DFT results

orthorhombic LuWN3 (lutetium tungsten nitride) (Pnma) by r2SCAN → net spin moment 0.00 Bohr magnetons per atom
Sc3CrC3 (Cmcm) by r2SCAN → net spin moment 0.08 Bohr magnetons per atom
rhombohedral Ni (nickel) (R-3m), (0001)-oriented surface, 12.0 Å thick by HISS (remark: doubtful: the cells may be in different spin or electronic states, so their differences needn't come from the stated change) → net spin moment 0.82 Bohr magnetons per atom
trigonal Ga5Nd3O14Si (P3) by r2SCAN (remark: 4f moments left out) → net spin moment 0.00 Bohr magnetons per atom
trigonal Fe5Ge (iron germanide) (P-3m1) by r2SCAN → net spin moment 2.15 Bohr magnetons per atom
rhombohedral CePaN2 (cerium protactinium nitride) (R-3m) by r2SCAN → net spin moment 0.00 Bohr magnetons per atom
Ag2ZnSnTeS3 (P1) by HSE06 → net spin moment 0.00 Bohr magnetons per atom
tetragonal Zr2VPtN (zirconium vanadium platinum nitride) (P4/mmm) by r2SCAN → net spin moment 0.00 Bohr magnetons per atom
orthorhombic La4CuTi2O11 (lanthanum copper titanium oxide) (Amm2) by HSE06 → net spin moment 0.00 Bohr magnetons per atom
tetragonal CrCuO3SSr2 (P4/nmm) by r2SCAN+rVV10 → net spin moment 0.00 Bohr magnetons per atom
CrTe (F-43m) by r2SCAN → net spin moment 2.00 Bohr magnetons per atom [measured: CrTe (NiAs type, P63/mmc): saturation moment per atom 1.15 μB]
monoclinic Cl7O5Os3Rb2 (C2/c) by r2SCAN → net spin moment 0.00 Bohr magnetons per atom